First-principles data

BaHgAsH (P4/nmm) / LDA / lowest Γ-point phonon frequency excluding acoustic modes (imaginary reported as negative) 46.97 cm-1
InGa3Sb4 (Cm) / r²SCAN / lowest Γ-point phonon frequency excluding acoustic modes (imaginary reported as negative) 39.72 cm-1
NaAgCdGeSe4 (I-4), +0.5% uniaxial strain along [100] / PET-MAD-S 1.6 (machine-learned potential) / lowest Γ-point phonon frequency excluding acoustic modes (imaginary reported as negative) 29.20 cm-1
SrPd2Al3 (P6/mmm), lattice parameters set to SrCu2Al3 values / GGA-PBEsol / lowest Γ-point phonon frequency excluding acoustic modes (imaginary reported as negative) 107.6 cm-1
In4PAsSb2 (R3m), at 0.5 GPa / r²SCAN / lowest Γ-point phonon frequency excluding acoustic modes (imaginary reported as negative) 29.48 cm-1
Ga2Al4N3As3 (Pmm2) / PET-OMAD-S (machine-learned potential) / lowest Γ-point phonon frequency excluding acoustic modes (imaginary reported as negative) 60.65 cm-1
Y2AlSi2 (Immm), (001) biaxial strain, ε = +0.5% / GGA-PBEsol / lowest Γ-point phonon frequency excluding acoustic modes (imaginary reported as negative) 140.8 cm-1
SnGe7 (I-42m) / PET-OMAD-S (machine-learned potential) / lowest Γ-point phonon frequency excluding acoustic modes (imaginary reported as negative) 61.36 cm-1
CoRu7 (Fm-3m) / HSE06 / lowest Γ-point phonon frequency excluding acoustic modes (imaginary reported as negative) 93.87 cm-1
Ca2Ni3As (R-3m) / HSE06 / lowest Γ-point phonon frequency excluding acoustic modes (imaginary reported as negative) 110.2 cm-1
In3Zn (Pm-3m) / PET-OMAD-S (machine-learned potential) / lowest Γ-point phonon frequency excluding acoustic modes (imaginary reported as negative) 44.21 cm-1
Cu3Al2GaSe6 (C2) / PET-OMat-S+D3(BJ) (machine-learned potential) / lowest Γ-point phonon frequency excluding acoustic modes (imaginary reported as negative) 37.56 cm-1
Ba2SnGe (Amm2), (001) biaxial strain, ε = +2.25% / MACE-MPA-0 (machine-learned potential) / lowest Γ-point phonon frequency excluding acoustic modes (imaginary reported as negative) 56.83 cm-1
SrCuBiSe3 (P21/m) / PET-OMAD-S+D3(BJ) (machine-learned potential) / lowest Γ-point phonon frequency excluding acoustic modes (imaginary reported as negative) 35.14 cm-1 / average lattice thermal conductivity at 300 K 1.454 W/(m·K) / directionally averaged lattice thermal conductivity at 300 K without isotope scattering 1.459 W/(m·K)
Ga3AlAsSb3 (Pmm2), (100) biaxial strain, ε = -2.4% / r²SCAN / lowest Γ-point phonon frequency excluding acoustic modes (imaginary reported as negative) 54.99 cm-1
CsLuO2 (P63/mmc), lattice parameters set to RbLuO2 values / r²SCAN / lowest Γ-point phonon frequency excluding acoustic modes (imaginary reported as negative) 44.18 cm-1 / mean electronic dielectric constant ε∞ 4.082 / long-wavelength refractive index n∞ averaged over polarisation directions 2.020 / extraordinary minus ordinary refractive index -0.058
PdIn (Pm-3m), (111) biaxial strain, ε = -2% / PET-MAD-S 1.6 (machine-learned potential) / lowest Γ-point phonon frequency excluding acoustic modes (imaginary reported as negative) 121.4 cm-1
orthorhombic LaGaO3 (Pnma), +3.6% shear strain between [100] and [010] / r²SCAN (remark: doubtful) / lowest Γ-point phonon frequency excluding acoustic modes (imaginary reported as negative) 47.92 cm-1 / mean electronic dielectric constant ε∞ 4.653 / long-wavelength refractive index n∞ averaged over polarisation directions 2.157
Cd4BiTeSBr (I-4m2) / MACE-MPA-0 (machine-learned potential) / lowest Γ-point phonon frequency excluding acoustic modes (imaginary reported as negative) -66.93 cm-1
Ag2CdPbO4 (I-42m) / SevenNet-0 (machine-learned potential) / lowest Γ-point phonon frequency excluding acoustic modes (imaginary reported as negative) 40.45 cm-1
MgZn4Se3Te2 (R3m), (0001) biaxial strain, ε = +1% / r²SCAN / lowest Γ-point phonon frequency excluding acoustic modes (imaginary reported as negative) 29.19 cm-1
ZrCo2BSi (I4mm) / HSE06 / lowest Γ-point phonon frequency excluding acoustic modes (imaginary reported as negative) 171.1 cm-1
Cd2Sn2AsSb3 (C2) / GAM / lowest Γ-point phonon frequency excluding acoustic modes (imaginary reported as negative) 37.98 cm-1
Ti5Pd (Cmmm), +3% uniaxial strain along [100] / MACE-MPA-0 (machine-learned potential) / lowest Γ-point phonon frequency excluding acoustic modes (imaginary reported as negative) 40.99 cm-1